{"compound": "Ni₂CoTe₂", "space_group": "Ibam, No. 72", "method": "DFT (r2SCAN)", "R(450 nm) [%]": 52, "R(550 nm) [%]": 56, "R(633 nm) [%]": 60, "R(650 nm) [%]": 60}
{"compound": "Y6SeS5", "space_group": "C2/m", "method": "DFT (r2SCAN)", "R(450 nm) [%]": 39, "R(550 nm) [%]": 71, "R(633 nm) [%]": 80, "R(650 nm) [%]": 81}
{"compound": "Y5Si3", "space_group": "P63/mcm", "method": "DFT (r2SCAN)", "R(450 nm) [%]": 47, "R(550 nm) [%]": 44, "R(633 nm) [%]": 47, "R(650 nm) [%]": 48}
{"compound": "BaSrNiRh", "space_group": "R3m, No. 160", "method": "r2SCAN+rVV10", "R(450 nm) [%]": 45, "R(550 nm) [%]": 48, "R(633 nm) [%]": 45, "R(650 nm) [%]": 47}
{"compound": "Pd₄AuTe₈", "space_group": "R-3m, No. 166", "method": "r2SCAN+rVV10", "R(450 nm) [%]": 56, "R(550 nm) [%]": 60, "R(633 nm) [%]": 62, "R(650 nm) [%]": 64}
{"compound": "YScRhZn", "space_group": "F-43m, No. 216", "method": "DFT (r2SCAN)", "R(450 nm) [%]": 39, "R(550 nm) [%]": 34, "R(633 nm) [%]": 39, "R(650 nm) [%]": 40}
{"compound": "TcOs", "space_group": "P-6m2, No. 187", "method": "DFT (r2SCAN)", "R(450 nm) [%]": 67, "R(550 nm) [%]": 59, "R(633 nm) [%]": 55, "R(650 nm) [%]": 55}
{"compound": "Ca₄In₂Al", "space_group": "R-3m, No. 166", "method": "DFT (r2SCAN)", "R(450 nm) [%]": 55, "R(550 nm) [%]": 61, "R(633 nm) [%]": 59, "R(650 nm) [%]": 59}